Calculated properties

formula; space group; method; number of interstitial electrons per formula unit
Y3InO; I4/mmm, no. 139; r²SCAN; 0.09
Y3RhO; Cmcm, no. 63; r²SCAN; 0.10